DFT results

Q: What does HSE06 give for magnesium hydride in Pnma, orthorhombic?
A: The calculated VBM–CBM gap is 2.78 eV.